{"compound": "ZrMg5", "space_group": "P2/m", "method": "optB86b-vdW", "calculated electronic band gap [eV]": 0.00}
{"compound": "Y2O2(CN2) (yttrium oxycyanamide)", "space_group": "P-3m1", "method": "G0W0 with the Bethe-Salpeter equation (from r2SCAN)", "calculated optical energy gap from BSE on top of G0W0 [eV]": 5.12, "lowest direct exciton energy (G0W0+BSE) [eV]": 5.15, "calculated exciton binding energy included in the optical gap [eV]": 0.80}
{"compound": "MgPt5Si", "space_group": "P4/mmm", "method": "DFT-r2SCAN", "real permittivity ε′ at 633 nm": -0.61, "imaginary part of the dielectric constant at a wavelength of 633 nm": 23}
{"compound": "Sr2LaAlGe2O9", "space_group": "C2/c", "method": "HSE06, with r2SCAN's spin-orbit correction", "calculated absorber energy bandgap (E_g) in the photodiode [eV]": 5.22}
{"compound": "SmTe2 (samarium ditelluride)", "space_group": "P4/nmm", "system": "n-type carriers", "method": "r2SCAN + SOC", "remark": "The undoped crystal's own electrons and holes change the coefficient by 10 μV/K or more up to 10²⁰ per cm³ at 300 K, up to 10²¹ at 600 K and up to 10²¹ at 900 K, and the second set's often at heavier doping and lower temperature too. Those values, of which some even have their sign reversed, hang on the overlap, and on giving electrons and holes the same relaxation time. r2SCAN can close a real gap", "thermoelectric power at 600 K and a carrier density of 1e+18 cm⁻³ [μV/K]": 2, "thermoelectric power at 600 K and a carrier density of 1e+19 cm⁻³ [μV/K]": 2, "thermoelectric power at 600 K and a carrier density of 1e+20 cm⁻³ [μV/K]": 2, "thermoelectric power at 600 K and a carrier density of 1e+21 cm⁻³ [μV/K]": 0}
{"compound": "BaGeOF4", "space_group": "Pbcm", "system": "interstitial H, in the growth that favours it most", "method": "r2SCAN with HSE06 band edges", "E_form at the VBM (q = +1) [eV]": -1.97, "E_form at the VBM (q = -1) [eV]": 6.92}
{"compound": "CdZn5S4Te2", "space_group": "P3m1", "method": "SevenNet-0 (machine-learned potential)", "wavenumber of the lowest-lying optical phonon at the Brillouin zone centre (negative if imaginary) [cm^-1]": 27.58}
{"compound": "RuCuZn2", "space_group": "Fm-3m", "method": "DFT-r2SCAN", "avg. Bader charge (Ru) [e]": -0.52, "avg. Bader charge (Cu) [e]": -0.02, "avg. Bader charge (Zn) [e]": 0.27}